- interface between a-Al$_{0.6}$Ga$_{0.4}$O$_{1.29}$N$_{0.14}$ and 4H-SiC: dielectric-dependent PBE0 (remark: a learned potential made the glass) calculated dielectric film band gap (E$_g$) 5.564 eV
- amorphous Sc0.9Si0.1O1.55 on Ge: dielectric-dependent PBE0 (remark: a learned potential made the glass; this method failed its lab check) calculated dielectric film band gap (E$_g$) 6.165 eV
- interface between a-Zr$_{0.6}$Al$_{0.4}$O$_{1.8}$ and ML MoS$_2$: dielectric-dependent PBE0 (remark: a learned potential made the glass; this method failed its lab check) calculated dielectric film band gap (E$_g$) 6.080 eV
- interface between a-Pr$_{0.7}$Ta$_{0.3}$O$_{1.8}$ and GaN: dielectric-dependent PBE0 (remark: a learned potential made the glass; 4f levels left out) calculated dielectric film band gap (E$_g$) 5.444 eV
- interface between a-Ge$_{0.6}$Sc$_{0.4}$O$_{1.8}$ and GaN: dielectric-dependent PBE0 (remark: a learned potential made the glass) calculated dielectric film band gap (E$_g$) 6.108 eV
- interface between a-Hf$_{0.8}$Zn$_{0.2}$O$_{1.8}$ and GaN: dielectric-dependent PBE0 (remark: a learned potential made the glass) calculated dielectric film band gap (E$_g$) 5.880 eV
- interface between a-Si$_{0.6}$Hf$_{0.4}$O$_2$ and GaN: dielectric-dependent PBE0 (remark: a learned potential made the glass) calculated dielectric film band gap (E$_g$) 7.980 eV
- interface between a-Al$_{0.7}$Ti$_{0.3}$O$_{1.41}$N$_{0.16}$ and 4H-SiC: dielectric-dependent PBE0 (remark: a learned potential made the glass) calculated dielectric film band gap (E$_g$) 5.380 eV
- interface between a-Mg$_{0.6}$Hf$_{0.4}$O$_{0.85}$N$_{0.37}$ and SiGe: dielectric-dependent PBE0 (remark: a learned potential made the glass; this method failed its lab check) calculated dielectric film band gap (E$_g$) 4.319 eV
- interface between a-B$_{0.6}$Y$_{0.4}$O$_{1.29}$N$_{0.14}$ and Si$_3$Ge: dielectric-dependent PBE0 (remark: a learned potential made the glass; this method failed its lab check) calculated dielectric film band gap (E$_g$) 6.860 eV
- interface between a-Ti$_{0.8}$Ga$_{0.2}$O$_{1.9}$ and GaN: dielectric-dependent PBE0 (remark: a learned potential made the glass) calculated dielectric film band gap (E$_g$) 4.834 eV
- interface between a-Ti$_{0.9}$Si$_{0.1}$O$_2$ and GaN: dielectric-dependent PBE0 (remark: a learned potential made the glass) calculated dielectric film band gap (E$_g$) 5.000 eV